First-principles data

According to PBEsol, Fe4UB (P6/mmm) (remark: doubtful) has a density ρ of 11.33 g/cc, an average nearest-neighbor distance of 2.221 Å, a unit cell dimension a of 4.837 Å, a unit cell dimension c of 6.831 Å and a mean first-shell distance ⟨R⟩ for the Fe site of 2.211 Å. According to r2SCAN, ScLa3S6 (Pnnm) (for T = 300 K) has a third-order anharmonic force in classically sampled thermal configurations as a percent of the harmonic force of 16, a percentage of the inverse lifetime of heat-carrying phonons due to four-phonon collisions of 5 and a tunnelling contribution as a percentage of thermal conductivity of 15.